DFT results

La4GeSbSe2 (P2/m) by r2SCAN+rVV10 -> volume of the unit cell 245.0 Å³, number of formula units Z 1, volume per atom 30.63 Å³
VMoSiC3 (P3m1) by PBEsol -> unit cell volume 136.2 Å³, number of formula units Z 2